Within GGA-PBE, Rb₂AgVO₄ (No. 70) is found to have a unit cell volume (Z = 8) of 1391 Å³.
Within PET-OMat-S (machine-learned potential), InBN₂ (No. 156) is found to have a unit cell volume (Z = 1) of 43.06 Å³ and a volume per atom of 10.77 Å³.
BiAlPAs (No. 9) was studied in SOGGA11-X, where its unit cell volume (16 atoms) equals 415.2 Å³.
Ba₈Ir₄CuAu₃ (No. 160) was studied in PET-OMat-S (machine-learned potential), where its unit cell volume (hexagonal axes) equals 1864 Å³ and its number of formula units Z equals 3.
TiWO₄ (No. 14) was studied in HSEsol, where its unit cell volume equals 248.6 Å³, its number of formula units Z equals 4 and its volume per atom equals 10.36 Å³.
Within vdW-DF, Ga4PAs2Sb (Pmm2) is found to have a unit cell volume (8 atoms) of 209.8 Å³.
Within GGA-PBE, CsKPtCl₃Br₃ (No. 160) is found to have a unit cell volume (hexagonal axes) of 898.4 Å³ and a number of atoms in the cell of 27.
Within EAM (force field), Co₂Al₃ (No. 166) (remark: doubtful: it relaxed to a cell whose proportions differ from the given one's by over 8%) is found to have a unit cell volume (hexagonal axes) of 213.5 Å³ and a number of atoms in the cell of 15.
As₂PS₆ (No. 162) was studied in r2SCAN+D3(BJ), where its unit cell volume (9 atoms) equals 181.0 Å³.
Within r²SCAN, WRu (No. 129) is found to have a unit cell volume (4 atoms) of 59.54 Å³.
Within r²SCAN, AcRh6GaGe3 (I4mm) is found to have a unit cell volume (Z = 2) of 382.6 Å³.
Within HSE, CdHg3S2Se2 (Amm2) is found to have a unit cell volume of 441.4 Å³, a number of formula units Z of 2 and a volume per atom of 27.59 Å³.
MnCoCuAl (No. 99) was studied in GGA-PBE (remark: not the ground state), where its unit cell volume equals 50.12 Å³ and its number of formula units Z equals 1.
Within rVV10, C₁₈H₁₂ClN₃O₃ (No. 2) (remark: doubtful: the cell isn't fully relaxed) is found to have a unit cell volume (Z = 2) of 732.5 Å³.
BaPt6B4 (P6/mmm) was studied in r²SCAN, where its unit cell volume equals 174.6 Å³ and its number of formula units Z equals 1.
Within r²SCAN, MgGeSb₂O₈ (No. 12) is found to have a unit cell volume (24 atoms) of 298.0 Å³.
CsK₂Cd₃P₃ (No. 189) was studied in r²SCAN, where its unit cell volume (9 atoms) equals 269.8 Å³.
Within PET-MAD-S 1.6 (machine-learned potential), MgCdHg₂Te₄ (No. 25) is found to have a unit cell volume (8 atoms) of 279.7 Å³.
Within GGA-PBEsol, BaSr₃SnGe₃ (No. 25) is found to have a unit cell volume of 243.6 Å³, a number of formula units Z of 1 and a volume per atom of 30.46 Å³.
Within GGA-PBEsol, YbI2 (Pnnm) is found to have a unit cell volume of 231.9 Å³, a number of atoms in the cell of 6 and a volume per atom of 38.66 Å³.
Within r²SCAN, In₃Se₂S₂ (No. 12) is found to have a unit cell volume of 336.0 Å³ and a number of formula units Z of 2.
Within GGA-PBEsol, T2-phase sodium niobium oxide is found to have a unit cell volume of 118.6 Å³ and a number of formula units Z of 2.
K₂NaSbSeS₃ (No. 36) was studied in r2SCAN+rVV10, where its unit cell volume (Z = 4) equals 861.1 Å³.
Within GGA-PBEsol, In₂B₄As₃Sb₃ (No. 156) is found to have a unit cell volume (Z = 1) of 241.8 Å³.
Y₄MgRuZn₂ (No. 166) was studied in r²SCAN, where its unit cell volume (hexagonal axes) equals 547.7 Å³ and its number of atoms in the cell equals 24.
Sr₂CuAgF₈ (No. 69) was studied in SevenNet-l3i5 (machine-learned potential), where its unit cell volume equals 740.6 Å³ and its number of atoms in the cell equals 48.
wurtzite magnesium selenide (No. 186) was studied in LDA, where its unit cell volume (Z = 2) equals 103.4 Å³ and its volume per atom equals 25.85 Å³.
CuZn₂InSe₄ (No. 8) was studied in r²SCAN, where its unit cell volume equals 378.7 Å³, its number of formula units Z equals 2 and its volume per atom equals 23.67 Å³.
Within LDA, CBrAs (No. 160) is found to have a unit cell volume (hexagonal axes) of 226.1 Å³ and a number of formula units Z of 3.
Bi₄Se₄I₃Br (No. 6) was studied in rev-vdW-DF2, where its unit cell volume equals 400.5 Å³ and its number of atoms in the cell equals 12.
Within r²SCAN, Mn₃Pt₂CuSb₃ (No. 44) is found to have a unit cell volume (18 atoms) of 353.2 Å³.
Sr₂PtZn (No. 11) was studied in GGA-PBEsol, where its unit cell volume equals 220.3 Å³, its number of formula units Z equals 2 and its volume per atom equals 27.54 Å³.